Computed values

At the r²SCAN level, tetragonal PdAu3 (space group I4/mmm) shows a lowest zone-center optical phonon frequency (negative if imaginary) of 86.21 cm^-1, a phonon-limited basal-plane resistivity at 300 K of 2.609 micro-ohm cm, a 300 K lattice-scattering resistivity along c of 2.348 micro-ohm cm, an electron-phonon mass enhancement parameter λ of 0.128 and an electronic mean free path ℓ at 300 K of 44.33 nm.
At the r²SCAN level, PdCu4Sb (space group F-43m) (+2.25% shear strain between [001] and [110]) shows a lowest zone-center optical phonon frequency (negative if imaginary) of 37.18 cm^-1.
At the GGA-PBEsol level, orthorhombic NbTi3C2Si2 (space group Pmm2) shows a lowest zone-center optical phonon frequency (negative if imaginary) of 55.16 cm^-1.
At the GGA-PBEsol level, trigonal NaGaS2 (space group P-3m1) shows a lowest zone-center optical phonon frequency (negative if imaginary) of 119.8 cm^-1.
According to PET-MAD-S 1.6+D3(BJ) (machine-learned potential), rhombohedral MgSe (space group R3m) has a lowest zone-center optical phonon frequency (negative if imaginary) of 50.65 cm^-1, a Tr(κL)/3 at 300 K of 18.29 W m-1 K-1, a phonon thermal conductivity perpendicular to the c-axis at 300 K of 18.72 W m-1 K-1, a c-axis phonon thermal conductivity κph at T = 300 K of 17.44 W m-1 K-1 and an average lattice thermal conductivity of the isotopically pure crystal at 300 K of 19.97 W m-1 K-1.
According to GGA-PBEsol, orthorhombic ordered Cd0.25Mg0.75Te (space group Pmm2) has a lowest zone-center optical phonon frequency (negative if imaginary) of 37.48 cm^-1, an average high-frequency dielectric constant of 6.225 and a direction-averaged n(0) of 2.495.
According to optB86b-vdW, cubic Rh2CuPb (space group Fm-3m) has a lowest zone-center optical phonon frequency (negative if imaginary) of 144.5 cm^-1.
According to r²SCAN+D4, tetragonal CuPS3 (space group P4_2/mnm) has a lowest zone-center optical phonon frequency (negative if imaginary) of 43.48 cm^-1, an average high-frequency dielectric constant of 6.671 and a direction-averaged n(0) of 2.583.
At the EAM (force field) level, Ti4Fe (space group I4/m) (at 3 GPa) shows a lowest zone-center optical phonon frequency (negative if imaginary) of 146.0 cm^-1.
At the HSE level, MgCoGa (space group I4mm) (on the lattice of MgRuGa) (remark: doubtful) shows a lowest zone-center optical phonon frequency (negative if imaginary) of 182.9 cm^-1.
At the GGA-PBEsol level, CaHfF6 (space group Fm-3m) shows a lowest zone-center optical phonon frequency (negative if imaginary) of 29.73 cm^-1.
At the GGA-PBEsol level, tetragonal Ru2Al3 (space group I4/mmm) (+1% uniaxial strain along [100]) shows a lowest zone-center optical phonon frequency (negative if imaginary) of 143.1 cm^-1.
At the r²SCAN level, trigonal TiV2SiC4 (space group P3m1) shows a lowest zone-center optical phonon frequency (negative if imaginary) of 89.28 cm^-1.
At the SevenNet-l3i5 (machine-learned potential) level, tetragonal YAgNiB2C (space group I-4m2) shows a lowest zone-center optical phonon frequency (negative if imaginary) of -61.60 cm^-1.
According to PET-MAD-S 1.6 (machine-learned potential), CdIn2SiN4 (space group I-42m) (at 10 GPa) has a lowest zone-center optical phonon frequency (negative if imaginary) of 119.5 cm^-1.
According to r²SCAN+D3(BJ), rhombohedral Sc2S3 (space group R-3) has a lowest zone-center optical phonon frequency (negative if imaginary) of 131.5 cm^-1, an average high-frequency dielectric constant of 7.051, a direction-averaged n(0) of 2.655 and a birefringence n∥ − n⊥ relative to the optic axis of -0.121.
According to GGA-PBEsol, cubic ordered Sr0.75Ca0.25O (space group Pm-3m) has a lowest zone-center optical phonon frequency (negative if imaginary) of 68.15 cm^-1.
According to GGA-PBEsol, monoclinic Ca2Ta2O7 (space group C2/m) has a lowest zone-center optical phonon frequency (negative if imaginary) of 67.57 cm^-1, an average high-frequency dielectric constant of 3.433 and a direction-averaged n(0) of 1.853.
At the r²SCAN level, trigonal Ga5AlN2P4 (space group P3m1) shows a lowest zone-center optical phonon frequency (negative if imaginary) of 53.17 cm^-1.
According to GGA-PBEsol, tetragonal Sr2AlO3H (space group I4mm) (+3% biaxial strain in the (110) plane) has a lowest zone-center optical phonon frequency (negative if imaginary) of 108.1 cm^-1, an average high-frequency dielectric constant of 3.853 and a direction-averaged n(0) of 1.963.
At the SevenNet-l3i5 (machine-learned potential) level, hexagonal SnFe3Ge2 (space group P6/mmm) (-1.5% uniaxial strain along [11-20]) shows a lowest zone-center optical phonon frequency (negative if imaginary) of 45.30 cm^-1.
At the GGA-PBEsol level, PdAl2F6 (space group Fm-3m) (remark: doubtful: two programs disagree under PBEsol) shows a lowest zone-center optical phonon frequency (negative if imaginary) of -98.10 cm^-1.
According to HSE, tetragonal LaCoP (space group I4_1md) (+1.6% biaxial strain in the (001) plane, other dimensions held) has a lowest zone-center optical phonon frequency (negative if imaginary) of 70.43 cm^-1.
At the PET-OMat-S (machine-learned potential) level, orthorhombic Al3GaSb2Bi2 (space group Fmm2) (-2% uniaxial strain along [010]) shows a lowest zone-center optical phonon frequency (negative if imaginary) of 49.65 cm^-1.
According to GGA-PBEsol, trigonal In2Al4P3As3 (space group P3m1) (-1% biaxial strain in the (0001) plane) has a lowest zone-center optical phonon frequency (negative if imaginary) of 33.82 cm^-1.
According to HSE, CrB2 (space group P63/mmc) has a lowest zone-center optical phonon frequency (negative if imaginary) of 164.4 cm^-1.
According to r²SCAN, orthorhombic SrCaMg4Zn2Sn2 (space group Amm2) has a lowest zone-center optical phonon frequency (negative if imaginary) of 73.83 cm^-1.
At the r²SCAN level, tetragonal Ag2ZnSiO4 (space group I-42m) shows a lowest zone-center optical phonon frequency (negative if imaginary) of 23.64 cm^-1.
In experiments on unstrained MgO (Fm-3m), the electronic permittivity is 2.95 (square of refractive index). In experiments on unstrained MgO (periclase, Fm-3m), the refractive index is 1.74 (visible light). At the GGA-PBEsol level, periclase (MgO) (+3% shear strain between [001] and [110]) shows a lowest zone-center optical phonon frequency (negative if imaginary) of 385.8 cm^-1, an average high-frequency dielectric constant of 3.248 and a direction-averaged n(0) of 1.802.
At the r²SCAN level, orthorhombic LiInSSe (space group I2_12_12_1) shows a lowest zone-center optical phonon frequency (negative if imaginary) of 76.68 cm^-1, an average high-frequency dielectric constant of 5.002 and a direction-averaged n(0) of 2.236.
At the PET-MAD-S 1.6 (machine-learned potential) level, orthorhombic InGaB2P4 (space group Amm2) shows a lowest zone-center optical phonon frequency (negative if imaginary) of 76.23 cm^-1.
According to HSE, Co2N (space group Pnnm) (+1.6% biaxial strain in the (001) plane) has a lowest zone-center optical phonon frequency (negative if imaginary) of 65.19 cm^-1.